{"formula": "Ce₂Sr₆O₉", "sg": "No. 63", "case": "gap: HSE06, wavelength: 589, thickness: 500", "xc": "r2SCAN with independent particles and HSE06's gap, at long wavelengths", "index of refraction n(λ → ∞) at the independent-particle level": 1.85, "zero-frequency birefringence at the independent-particle level": 0.020}
{"formula": "V₂Mn₃O₈", "sg": "No. 64", "case": "gap: own, wavelength: 496, thickness: 200", "xc": "r2SCAN+U with independent particles and r2SCAN+U's gap, at long wavelengths", "index of refraction n(λ → ∞) at the independent-particle level": 2.38, "zero-frequency birefringence at the independent-particle level": 0.010}